When the InGaP$_{2}$ (001)/Sc$_{3}$Si$_{5}$ interface is calculated with DFT-r2SCAN, the specific interface energy γ$_{i}$ is 0.208 J/m².

When Nb3Ga2 on BAs(001) is calculated with DFT-r2SCAN, the specific interface energy γ$_{i}$ is 0.95 J/m².

When the CdZnTe$_{2}$ (001)/Ba interface is calculated with DFT-r2SCAN, the specific interface energy γ$_{i}$ is -4.33 J/m².

When the SiGe (110)/TiSi$_{2}$ interface is calculated with DFT-r2SCAN, the specific interface energy γ$_{i}$ is 1.49 J/m².

We ran DFT-r2SCAN on the 3C-SiC (001)/CaAg interface and found that its specific interface energy γ$_{i}$ is 1.43 J/m².

We ran DFT-r2SCAN on the AlSb (001)/LaIr$_{5}$ interface and found that its specific interface energy γ$_{i}$ is -0.71 J/m².

We ran DFT-r2SCAN on the β-Ga$_{2}$O$_{3}$ (100)/ZrGa interface and found that its specific interface energy γ$_{i}$ is -0.80 J/m².

We ran DFT-r2SCAN on the AlGaN$_{2}$ (000$\bar{1}$)/α-FeSi$_{2}$ interface and found that its specific interface energy γ$_{i}$ is 1.01 J/m².

We ran DFT-r2SCAN on the Si (110)/Ti$_{5}$Si$_{3}$ interface, with Hf segregated at the interface and found that its specific interface energy γ$_{i}$ is 0.22 J/m².

We ran DFT-r2SCAN on La on Ge(001) and found that its specific interface energy γ$_{i}$ is -3.05 J/m².

When VGe2 on AlGaN2(0001) is calculated with DFT-r2SCAN, the specific interface energy γ$_{i}$ is 1.78 J/m².

We ran DFT-r2SCAN on the SiGe (110)/Co$_{2}$Si interface and found that its specific interface energy γ$_{i}$ is 1.21 J/m².

When Yb3Si5 on InAlAs2(001) is calculated with DFT-r2SCAN, the specific interface energy γ$_{i}$ is 0.20 J/m².

We ran DFT-r2SCAN on the AlGaAs$_{2}$ (001)/Zr$_{3}$Au interface and found that its specific interface energy γ$_{i}$ is -0.06 J/m².

We ran DFT-r2SCAN on the Si (111)/WGe$_{2}$ interface and found that its specific interface energy γ$_{i}$ is 0.998 J/m².

When the Si (110)/Zr$_{5}$Ge$_{3}$ interface is calculated with DFT-r2SCAN, the specific interface energy γ$_{i}$ is 0.36 J/m².

When Ag on GaP(110) is calculated with DFT-r2SCAN, the specific interface energy γ$_{i}$ is 1.00 J/m².

When the O-terminated diamond (110)/LaGe interface is calculated with DFT-r2SCAN, the specific interface energy γ$_{i}$ is -5.48 J/m².

We ran DFT-r2SCAN on the InAlP$_{2}$ (110)/ZrAl$_{3}$ interface and found that its specific interface energy γ$_{i}$ is 0.58 J/m².

We ran DFT-r2SCAN on the AlN (10$\bar{1}$0)/ScGa interface and found that its specific interface energy γ$_{i}$ is 1.24 J/m².

When Sc on AlAs(110) is calculated with DFT-r2SCAN, the specific interface energy γ$_{i}$ is -1.77 J/m².

We ran DFT-r2SCAN on the Ga$_{2}$AsSb (001)/Ti$_{5}$Si$_{3}$ interface and found that its specific interface energy γ$_{i}$ is 0.48 J/m².

We ran DFT-r2SCAN on the ZnO (10$\bar{1}$0)/ZrN interface and found that its specific interface energy γ$_{i}$ is -1.30 J/m².

When the 3C-SiC (110)/Sc$_{5}$Sn$_{3}$ interface is calculated with DFT-r2SCAN, the specific interface energy γ$_{i}$ is 1.65 J/m².